First-principles data

When Ti12Al3Si (space group Pmmm) is calculated with r²SCAN, the E above hull is 72 meV atom⁻¹, the E_coh is 4.76 eV per atom, the DOS at the Fermi level is 1.02 per eV per atom, the bare electronic specific heat coefficient γ is 38.4 mJ/(mol K²) and the theoretical density is 4.30 g/cm^3.

We ran PBEsol+DMFT on hexagonal TiNiSi (space group P6₃mc) and found that its γ is 2.565 mJ/(mol K²).

We ran r2SCAN+rVV10 on amorphous aluminum silicon yttrium oxide (Al₀.₇₄Si₀.₁₈Y₀.₀₈O₁.₅₉) (remark: a learned potential made the glass) and found that its S_vib at room temperature is 1.67 k_B per atom and its energy of zero-point motion is 91.5 meV atom⁻¹.

We ran PBEsol+DMFT on hexagonal ZrCoZn (space group P6̄2m) and found that its γ is 8.208 mJ/(mol K²).